DFT results

With DFT-r2SCAN, we obtain for monoclinic AlNO4 (space group P2_1) a cell volume of 132.8 Å³ and a number of atoms in the cell of 12.
With r2SCAN+rVV10, we obtain for orthorhombic KNaGa2Sb8 (space group Pmn2_1) a cell volume V of 752.2 Å³ and a number of formula units Z of 2.
With SevenNet-0 (machine-learned potential), we obtain for tetragonal TiCu (space group P4/mmm) a unit-cell volume (2 atoms) of 29.21 Å³.
Calculations on monoclinic Rb2PuTe3 (space group C2/m) with r2SCAN+rVV10 yield a volume of the conventional unit cell of 967.2 Å³ and a number of formula units Z of 4.